Computed values

r2SCAN+rVV10 with HSE06 band edges predicts that a Mn dopant on an Au site in K2AuP (Cmcm, no. 63) (in the growth that favours it most) has a defect formation energy of the -1 charge state for EF at the valence band edge of 2.73 eV. DD-r2SCANH with spin-orbit coupling predicts that BaSbO2Cl (Cmcm) has an Eg^dir − Eg (DD-r2SCANH) of 0.02 eV. r2SCAN with HSE06 band edges gives the PdIn/SiGe(110) interface (remark: this method failed its lab check) an electron Schottky barrier of 0.68 eV and a hole Schottky barrier of 0.35 eV. WC predicts that a Te dopant on a P site in ordered In0.5Al0.5P0.25As0.75 (P-4m2, no. 115) (1 in 4) has a calculated largest spacing between adjacent energy levels near the Fermi level of 0.662 eV and a calculated energy gap between occupied and unoccupied states of 0.000 eV. r2SCAN gives ScTi3Mn8 (Cm, no. 8) an average Bader volume per Sc atom of 11.1 Å3, an average Bader volume per Ti atom of 12.3 Å3 and an average Bader volume per Mn atom of 16.4 Å3. r2SCAN+rVV10 with HSE06 band edges predicts that the PtSe2(0001)/SrIn2O4(100) interface (remark: this method failed a lab check: a barrier's change between two metals on one substrate) has an electron Schottky barrier of 1.70 eV and a hole Schottky barrier of 1.79 eV. r2SCAN+U predicts that TbCu3Fe4O12 (Im-3, no. 204) (remark: 4f levels left out) has an energy above hull (E_hull) of 41 meV atom⁻¹, a ρ of 6.35 g/cc and a μ_net without 4f moments of 0.00 μB per formula unit. r2SCAN predicts that the (131) surface of Tb5ZrN6 (C2/m) has a work function Φ of 2.00 eV. r2SCAN predicts that the (011) surface of MgNi2Sn2 (Pmmn) (no spin) has a work function Φ of 3.87 eV. r2SCAN predicts that TiNiP2 (Pnma, no. 62) has an average interband ε₂ between 800 and 2500 nm of 33. r2SCAN+rVV10 predicts that P-4m2 Si3Ge(112) [diamond structure (110)] on F-43m GaAs(110) has a work per unit area to separate the interface into two free surfaces of 2.35 J m-2, a closest atomic contact across the interface of 2.39 Å and an interface dipole potential of 0.224 eV. r2SCAN with HSE06 band edges gives a N dopant on an O site in wolframite-type scandium tantalate (site 4g at 0.28 0.39 0.06, in the growth that favours it most) an E_form (EF at midgap) of 1.65 eV. SG4 gives MgBe2SeS2 (Cc, no. 9) a calculated minimum direct band gap of 2.767 eV. rVV10 predicts that C14H14N4Se4 (P-1, no. 2) has a formation enthalpy of 0.05 eV atom⁻¹. r2SCAN predicts that the (001) surface of NiRuGa2 (P4/mmm) (ending in half a plane of Ga over NiRu) has an outward relaxation of surface Ga atoms relative to the slab center of -0.21 Å. r2SCAN gives ZrTa (P4/nmm, no. 129) an interband imaginary permittivity ε″ at 0.5 eV of 101, an interband imaginary permittivity ε″ at 0.75 eV of 70, an interband imaginary permittivity ε″ at 1 eV of 46, an interband imaginary permittivity ε″ at 1.25 eV of 28, an interband imaginary permittivity ε″ at 1.5 eV of 27 and an interband imaginary permittivity ε″ at 2 eV of 13.